[PBEsol+DMFT] Ni3Se4Te2 in C2/m: electronic specific-heat coefficient γ = 14.364 mJ/(mol K²)
[r2SCAN] MgN6Zr5 in C2/m: energy above hull (E_hull) = 17 meV atom⁻¹, cohesive energy E_c = 6.75 eV/atom, N(E_F) = 0.26 per eV per atom, γ_band = 7.3 mJ/(mol K²), crystallographic density D_x = 6.62 g/cm^3